Simulation summary

- Zn3CdSe4 (Amm2): DFT (r2SCAN) unit-cell volume 406.9 Å³, number of formula units Z 2
- CdSn3O4 (P4mm): PBE+D3(BJ) volume of the unit cell 135.0 Å³, number of formula units Z 1
- Li3AlSe3 (P3m1): DFT (r2SCAN) volume of the unit cell (28 atoms) 600.0 Å³
- Ba6In5N (R-3c): PET-OMat-S (machine-learned potential) cell volume V (hexagonal axes, Z = 6) 2677 Å³, volume per atom 37.18 Å³